{"formula": "tetragonal CoNi2", "sg": "I4/mmm, tetragonal", "case": "under biaxial strain of -1% in the (001) plane", "xc": "PBEsol+DMFT", "electronic heat capacity coefficient γ [mJ/(mol K²)]": 70.20}
{"formula": "monoclinic Bi2W3O10(TeO3)2", "sg": "C2/c, monoclinic", "xc": "first-order quasi-harmonic phonons in HSE06 (with r²SCAN's k-mesh correction)", "mean linear thermal expansion at 300 K by HSE06 [10⁻⁶/K]": 8.8, "mean linear thermal expansion from 300 to 1000 K by HSE06 [10⁻⁶/K]": 9.3, "mean Grüneisen parameter at 300 K by HSE06": 0.49, "thermal pressure coefficient at 300 K by HSE06 [MPa/K]": 1.08, "Reuss bulk modulus at 300 K by HSE06 [GPa]": 38.5, "heat capacity at constant pressure at 300 K by HSE06 [J/(mol K)]": 437}
{"formula": "orthorhombic La2RhB10", "sg": "Pbam, orthorhombic", "xc": "r2SCAN meta-GGA", "energy above hull [meV/atom]": 0.0, "cohesive energy [eV/atom]": 6.45, "states at Fermi level [per eV per atom]": 0.18, "unenhanced Sommerfeld coefficient [mJ/(mol K²)]": 5.5, "density [g/cm³]": 5.76}
{"formula": "monoclinic CrNbO4", "sg": "P2/c, monoclinic", "xc": "a learned potential, harmonic, on a structure that the potential relaxed and DFT didn't", "ratio of the lowest phonon gap's upper edge to its lower (1 if there is no gap) by a learned potential": 1, "zero-point energy by a learned potential [meV per atom]": 75.8, "vibrational entropy at 298 K by a learned potential [J/(mol K)]": 91.8}
{"formula": "BaSr12Ca3", "sg": "P4/mmm", "xc": "r2SCAN meta-GGA", "cohesive energy [eV/atom]": 1.85, "states at Fermi level [per eV per atom]": 0.84, "unenhanced Sommerfeld coefficient [mJ/(mol K²)]": 31.5, "density [g/cm³]": 2.48}
{"formula": "trigonal Rb3Li2ZnF9", "sg": "P-3m1, trigonal", "xc": "r2SCAN meta-GGA", "energy above hull [meV/atom]": 36, "cohesive energy [eV/atom]": 3.56, "states at Fermi level [per eV per atom]": 0.49, "unenhanced Sommerfeld coefficient [mJ/(mol K²)]": 17.4, "density [g/cm³]": 3.96}
{"formula": "K2Y4Cu4Se9", "sg": "C2/m", "xc": "r2SCAN meta-GGA", "vibrational entropy (50 K) [J/(mol K)]": 95, "vibrational entropy (100 K) [J/(mol K)]": 285, "vibrational entropy (200 K) [J/(mol K)]": 564, "vibrational entropy (298 K) [J/(mol K)]": 743, "vibrational entropy (600 K) [J/(mol K)]": 1068, "vibrational entropy (1000 K) [J/(mol K)]": 1307}
{"formula": "orthorhombic Mn5Pt6Al", "sg": "Cmmm, orthorhombic", "xc": "r2SCAN meta-GGA", "energy above hull [meV/atom]": 20, "cohesive energy [eV/atom]": 5.28, "states at Fermi level [per eV per atom]": 0.26, "unenhanced Sommerfeld coefficient [mJ/(mol K²)]": 7.2, "density [g/cm³]": 13.85, "formation energy with spin-orbit coupling [eV/atom]": -0.773}
{"formula": "tetragonal LaNi2Ga2", "sg": "I4/mmm, tetragonal", "xc": "r2SCAN meta-GGA", "energy above hull [meV/atom]": 54, "cohesive energy [eV/atom]": 4.30, "states at Fermi level [per eV per atom]": 0.77, "unenhanced Sommerfeld coefficient [mJ/(mol K²)]": 9.05, "density [g/cm³]": 7.58}
{"formula": "C2H12FeN10O6", "sg": "P-1", "xc": "r²SCAN+rVV10", "vibrational entropy (50 K) [J/(mol K)]": 31, "vibrational entropy (100 K) [J/(mol K)]": 96, "vibrational entropy (200 K) [J/(mol K)]": 232, "vibrational entropy (298 K) [J/(mol K)]": 350, "vibrational entropy (600 K) [J/(mol K)]": 651, "vibrational entropy (1000 K) [J/(mol K)]": 942}
{"formula": "tetragonal TaFePtPd", "sg": "I-4m2, tetragonal", "xc": "PBEsol+DMFT", "electronic heat capacity coefficient γ [mJ/(mol K²)]": 45.64}
{"formula": "orthorhombic Fe3GeC", "sg": "Cmcm, orthorhombic", "xc": "r2SCAN meta-GGA", "energy above hull [meV/atom]": 201, "cohesive energy [eV/atom]": 4.96, "states at Fermi level [per eV per atom]": 0.36, "unenhanced Sommerfeld coefficient [mJ/(mol K²)]": 4.30, "density [g/cm³]": 7.74}
{"formula": "In2Ga2P3Sb", "sg": "Cmm2", "xc": "DFT (PBEsol)", "lowest optical phonon at the zone centre (negative if imaginary) [cm⁻¹]": 55.48, "mean linear thermal expansion coefficient at 300 K [10⁻⁶/K]": 4.822, "mean Grüneisen parameter at 300 K": 0.613, "heat capacity at constant pressure at 300 K [J/(mol K)]": 183.28, "entropy at 298.15 K [J/(mol K)]": 264.24}
{"formula": "trigonal AlSiO3", "sg": "P-31m, trigonal", "xc": "harmonic phonons in HSE06 (as a correction to r²SCAN's)", "vibrational entropy at 298 K by HSE06 [J/(mol K)]": 53.0, "harmonic heat capacity at 298 K by HSE06 [J/(mol K)]": 76.5, "ratio of the lowest phonon gap's upper edge to its lower (1 if there is no gap) by HSE06": 1.1, "highest phonon at Γ without the LO shift by HSE06 [cm⁻¹]": 944, "most imaginary phonon (negative, or 0 if there is none) by HSE06 [cm⁻¹]": 0, "lowest optical phonon at Γ (negative if imaginary) by HSE06 [cm⁻¹]": 275}
{"formula": "Co6Ga4SnGe3", "sg": "C2", "xc": "PBEsol+DMFT", "electronic heat capacity coefficient γ [mJ/(mol K²)]": 26.36}
{"formula": "tetragonal ordered TiFeNiGa0.5Al0.5", "sg": "P-4m2, tetragonal", "xc": "r2SCAN meta-GGA", "energy above hull [meV/atom]": 27, "cohesive energy [eV/atom]": 4.75, "states at Fermi level [per eV per atom]": 0.42, "unenhanced Sommerfeld coefficient [mJ/(mol K²)]": 3.92, "density [g/cm³]": 7.00}
{"formula": "Co-B-Si glass (26 at.% B and 12 at.% Si, balance Co)", "xc": "r2SCAN meta-GGA", "remark": "a learned potential made the glass", "vibrational entropy at 300 K [k_B per atom]": 2.68, "zero-point energy [meV/atom]": 56.0}
{"formula": "tetragonal TaNbAg", "sg": "P4/nmm, tetragonal", "xc": "PBEsol+DMFT", "electronic heat capacity coefficient γ [mJ/(mol K²)]": 4.509}
{"formula": "tetragonal ZrNbAg2Ge4", "sg": "P4mm, tetragonal", "xc": "r2SCAN meta-GGA", "energy above hull [meV/atom]": 104, "cohesive energy [eV/atom]": 4.44, "states at Fermi level [per eV per atom]": 0.24, "unenhanced Sommerfeld coefficient [mJ/(mol K²)]": 4.56, "density [g/cm³]": 8.22}
{"formula": "tetragonal Nb3Ga2", "sg": "P4/mbm, tetragonal", "xc": "r2SCAN meta-GGA", "energy above hull [meV/atom]": 0.0, "cohesive energy [eV/atom]": 5.44, "states at Fermi level [per eV per atom]": 0.37, "unenhanced Sommerfeld coefficient [mJ/(mol K²)]": 4.35, "density [g/cm³]": 8.30}
{"formula": "tetragonal Nb7V", "sg": "I4/mmm, tetragonal", "xc": "r2SCAN meta-GGA", "energy above hull [meV/atom]": 31, "cohesive energy [eV/atom]": 6.19, "states at Fermi level [per eV per atom]": 1.25, "unenhanced Sommerfeld coefficient [mJ/(mol K²)]": 23.60, "density [g/cm³]": 8.26}
{"formula": "orthorhombic Pd5Ga2Ge", "sg": "Pbam, orthorhombic", "xc": "r2SCAN meta-GGA", "energy above hull [meV/atom]": 44, "cohesive energy [eV/atom]": 4.31, "states at Fermi level [per eV per atom]": 0.38, "unenhanced Sommerfeld coefficient [mJ/(mol K²)]": 7.12, "density [g/cm³]": 10.42}
{"formula": "monoclinic Sr3Ge2P4", "sg": "P2_1/c, monoclinic", "xc": "r²SCAN+rVV10", "isochoric heat capacity (50 K) [J/(mol K)]": 59.4, "isochoric heat capacity (100 K) [J/(mol K)]": 129.6, "isochoric heat capacity (200 K) [J/(mol K)]": 189.0, "isochoric heat capacity (298 K) [J/(mol K)]": 207.0, "isochoric heat capacity (600 K) [J/(mol K)]": 219.6, "isochoric heat capacity (1000 K) [J/(mol K)]": 223.2}
{"formula": "tetragonal Ir5Co", "sg": "P4/mmm, tetragonal", "xc": "PBEsol+DMFT", "electronic heat capacity coefficient γ [mJ/(mol K²)]": 27.012}
{"formula": "Ag3Zr2F14", "sg": "P-1", "xc": "r2SCAN meta-GGA", "vibrational entropy (50 K) [J/(mol K)]": 65, "vibrational entropy (100 K) [J/(mol K)]": 180, "vibrational entropy (200 K) [J/(mol K)]": 384, "vibrational entropy (298 K) [J/(mol K)]": 538, "vibrational entropy (600 K) [J/(mol K)]": 842, "vibrational entropy (1000 K) [J/(mol K)]": 1077}
{"formula": "GaAlSb2", "sg": "P2/m", "xc": "r2SCAN meta-GGA", "lowest optical phonon at the zone centre (negative if imaginary) [cm⁻¹]": 39.10, "mean linear thermal expansion coefficient at 300 K [10⁻⁶/K]": 6.104, "mean Grüneisen parameter at 300 K": 0.726, "heat capacity at constant pressure at 300 K [J/(mol K)]": 93.56, "entropy at 298.15 K [J/(mol K)]": 141.96}
{"formula": "Ag5PS4Cl2", "sg": "Amm2", "xc": "r2SCAN meta-GGA", "vibrational entropy (50 K) [J/(mol K)]": 114, "vibrational entropy (100 K) [J/(mol K)]": 226, "vibrational entropy (200 K) [J/(mol K)]": 384, "vibrational entropy (298 K) [J/(mol K)]": 490, "vibrational entropy (600 K) [J/(mol K)]": 690, "vibrational entropy (1000 K) [J/(mol K)]": 841}
{"formula": "Y3Mg4Au4", "sg": "Immm", "xc": "r2SCAN meta-GGA", "energy above hull [meV/atom]": 31, "cohesive energy [eV/atom]": 3.68, "states at Fermi level [per eV per atom]": 0.71, "unenhanced Sommerfeld coefficient [mJ/(mol K²)]": 18.4, "density [g/cm³]": 7.81, "formation energy with spin-orbit coupling [eV/atom]": -0.720}
{"formula": "orthorhombic Cu2Zn3Al", "sg": "Fddd, orthorhombic", "xc": "r2SCAN meta-GGA", "energy above hull [meV/atom]": 73, "cohesive energy [eV/atom]": 2.70, "states at Fermi level [per eV per atom]": 0.29, "unenhanced Sommerfeld coefficient [mJ/(mol K²)]": 4.08, "density [g/cm³]": 7.41}
{"formula": "tetragonal Ba4Ga2Te2S5", "sg": "P4/mbm, tetragonal", "xc": "r²SCAN+rVV10", "vibrational entropy (50 K) [J/(mol K)]": 70, "vibrational entropy (100 K) [J/(mol K)]": 192, "vibrational entropy (200 K) [J/(mol K)]": 373, "vibrational entropy (298 K) [J/(mol K)]": 493, "vibrational entropy (600 K) [J/(mol K)]": 712, "vibrational entropy (1000 K) [J/(mol K)]": 876}
{"formula": "cubic ZrFe4Au", "sg": "F-43m, cubic", "xc": "PBEsol+DMFT", "electronic heat capacity coefficient γ [mJ/(mol K²)]": 193.98}
{"formula": "orthorhombic Sr2Pd3Si5", "sg": "Ibam, orthorhombic", "xc": "r2SCAN meta-GGA", "energy above hull [meV/atom]": 0.0, "cohesive energy [eV/atom]": 4.58, "states at Fermi level [per eV per atom]": 0.32, "unenhanced Sommerfeld coefficient [mJ/(mol K²)]": 7.7, "density [g/cm³]": 5.77}